Crystal	Space group	Functional	Remark	Result
Cs2Na2TeSe	P4mm, tetragonal	DFT-r2SCAN	-	total magnetic moment 0.00 μB/formula unit
Co2GaAs	P21, monoclinic	DFT-r2SCAN	-	net magnetic moment per f.u. 0.00 μB
CsLiZnTe2	I-4m2, tetragonal	HSEsol	-	net magnetic moment 0.00 μB per formula unit
NiHf3S6	R-3	DFT-r2SCAN	-	magnetic moment 0.00 μB/formula unit
MgCoBO4	Ccc2, orthorhombic	PBE+U	-	magnetic moment 0.00 μB per formula unit
Ag2FeCuP2O8	P-4, tetragonal	PBEsol+SOC	another spin order may be lower	net magnetic moment per f.u. 4.43 μB
ZrIr4Be	I4/mmm, tetragonal	DFT-r2SCAN	-	net moment per formula unit 0.00 μB
Mg25SnSe27	I4mm	r2SCAN+rVV10	-	net moment per formula unit 0.00 μB
RbTiTe2	C2/m, monoclinic	DFT-r2SCAN	the magnetic order is undecided	magnetic moment per formula unit 0.00 μB
Fe6SnSi	P4/mmm, tetragonal	DFT-r2SCAN	-	magnetic moment 15.13 μB/formula unit
Ti3Sn11O7	P1	DFT-r2SCAN	-	magnetic moment 0.00 μB per formula unit
NaGdGe38Se32S8	P1, triclinic	DFT-r2SCAN	the magnetic order is undecided	magnetic moment 7.00 μB/formula unit
Fe4Pt9Au3	Pm-3m, cubic	DFT-r2SCAN	-	total magnetic moment per formula unit 0.00 μB
cinnabar-type HgSe	P3121	HSEsol	-	total magnetic moment 0.00 μB/formula unit
MgRhH	P4/mmm	r2SCAN+rVV10	-	total magnetic moment 0.00 μB/formula unit
Cu2ZrSe2S	C2/m	DFT-r2SCAN	-	net magnetic moment 0.00 μB/formula unit